Calculated properties

compound; space group; case; method; result
tetragonal intermetallic Ti₂Co₃NiAl₆; I4mm, no. 107; at 1.5 GPa; DFT (r2SCAN); min. optical phonon freq. at Γ (imag. as negative) 158.4 cm-1
rhombohedral ordered In₀.₈Ga₀.₂As₀.₆Sb₀.₄; R3m, no. 160; -; SOGGA; min. optical phonon freq. at Γ (imag. as negative) 24.21 cm-1
trigonal C₄SiTi₂V; P3m1, no. 156; -1.5% uniaxial strain along [11-20]; DFT-PBEsol; min. optical phonon freq. at Γ (imag. as negative) 77.51 cm-1
tetragonal potassium bismuth tungstate (KBiW₂O₈); I4̄, no. 82; -; DFT-PBEsol; "min. optical phonon freq. at Γ (imag. as negative) 23.71 cm-1; ε_∞ (isotropic average) 4.754; polarization-averaged long-wavelength refractive index 2.180; birefringence (n_e − n_o) -0.063"
trigonal SrCd₂F₆ (strontium cadmium fluoride); P3̄1m, no. 162; -; r²SCAN+D3(BJ); "min. optical phonon freq. at Γ (imag. as negative) 52.81 cm-1; ε_∞ (isotropic average) 2.227; polarization-averaged long-wavelength refractive index 1.492; birefringence (n_e − n_o) -0.050"
tetragonal intermetallic HfAg₅; P4/mmm, no. 123; -1% biaxial strain in the (001) plane; DFT-PBEsol; min. optical phonon freq. at Γ (imag. as negative) 56.53 cm-1
Sr6S5Se; C2/m; -; r²SCAN+D3(BJ)-ATM; "min. optical phonon freq. at Γ (imag. as negative) 99.34 cm-1; ε_∞ (isotropic average) 4.370; polarization-averaged long-wavelength refractive index 2.090"
hexagonal CSbTi₂; P6₃/mmc, no. 194; -; hybrid DFT (HSE06); min. optical phonon freq. at Γ (imag. as negative) 82.89 cm-1
monoclinic gallium antimonate (GaSbO₄); C2/m, no. 12; on the lattice of ScSbO4; DFT (r2SCAN); "min. optical phonon freq. at Γ (imag. as negative) 80.95 cm-1; ε_∞ (isotropic average) 4.138; polarization-averaged long-wavelength refractive index 2.034"
monoclinic Mo₃S₂SeTe₃; Cm, no. 8; at 6 GPa; rVV10; min. optical phonon freq. at Γ (imag. as negative) 79.50 cm-1
orthorhombic intermetallic Zn₂Al; Cmmm, no. 65; -; DFT (r2SCAN); min. optical phonon freq. at Γ (imag. as negative) 94.99 cm-1
tetragonal intermetallic YPt₅Al₂; I4/mmm, no. 139; -; DFT (r2SCAN); min. optical phonon freq. at Γ (imag. as negative) 73.31 cm-1
wurtz-stannite CdCu₂Se₄Si; -; +2% uniaxial strain along [010]; DFT-PBEsol; min. optical phonon freq. at Γ (imag. as negative) 39.67 cm-1
rhombohedral SrAg₂PbCl₆ (strontium silver lead chloride); R3̄, no. 148; +1.5% uniaxial strain along [1-100]; DFT-PBEsol; min. optical phonon freq. at Γ (imag. as negative) 34.36 cm-1
NiB; Cmcm; +4.5% shear strain between [100] and [010]; hybrid DFT (HSE06); min. optical phonon freq. at Γ (imag. as negative) 201.8 cm-1
monoclinic ordered GeS₀.₅Se₀.₂₅Te₀.₂₅; Cm, no. 8; -; DFT (LDA); min. optical phonon freq. at Γ (imag. as negative) 45.87 cm-1
cubic intermetallic Sr₄Zn; Pm3̄m, no. 221; on the lattice of Sr4Ag; WC; min. optical phonon freq. at Γ (imag. as negative) 32.15 cm-1
cubic intermetallic Fe₂Co; Fd3̄m, no. 227; -; DFT-PBEsol; min. optical phonon freq. at Γ (imag. as negative) 84.31 cm-1
triclinic AgBi₃S₆ (silver bismuth sulfide); P1̄, no. 2; -; PET-OMat-S (machine-learned potential); min. optical phonon freq. at Γ (imag. as negative) 29.37 cm-1
orthorhombic bismuth oxysulfide (Bi₂O₂S); Pnnm, no. 58; -0.5% uniaxial strain along [001]; DFT (r2SCAN); min. optical phonon freq. at Γ (imag. as negative) 18.75 cm-1
trigonal CsLiHgF₆ (cesium lithium mercury fluoride); P3m1, no. 156; -; PET-MAD-S 1.6 (machine-learned potential); min. optical phonon freq. at Γ (imag. as negative) -40.77 cm-1
cubic intermetallic TaRhNi₄; F4̄3m, no. 216; -; DFT (r2SCAN); min. optical phonon freq. at Γ (imag. as negative) 121.5 cm-1
rhombohedral intermetallic Pt₃Cu₂; R3̄m, no. 166; at 4 GPa; MEAM (force field); min. optical phonon freq. at Γ (imag. as negative) 44.51 cm-1
CsCuC2; P4/mmm; -; rev-vdW-DF2; min. optical phonon freq. at Γ (imag. as negative) 31.74 cm-1